DFT results

rhombohedral InSnTe2 (indium tin telluride) (R-3m); the Boltzmann equation for a metal (on r2SCAN's electron-phonon coupling, with PBEsol's spin-orbit correction); electron λ_mfp (300 K, r2SCAN, any SOC correction applied) 3.4 nm; ρ_ph(300 K) from r2SCAN with any SOC correction 62.17 μΩ-cm; 300 K resistivity of 8-nm-wide square nanowires from r2SCAN, corrected for spin-orbit interaction where applicable 77.3 μΩ-cm; Drude scattering time τ at 300 K 3.72 fs; ratio of worst-direction to best-direction resistivity in r2SCAN, after any SOC correction 1.12; electrical resistivity due to phonon scattering at 300 K in the direction of highest conductivity (r²SCAN plus any spin-orbit coupling correction) 57.84 μΩ-cm
hexagonal V2SiC (P6_3/mmc); phonons alone in r2SCAN, at 300 K; electron λ_mfp (300 K, r2SCAN, any SOC correction applied) 8.4 nm; phonon contribution to the electrical resistivity at 300 K 22.24 μΩ-cm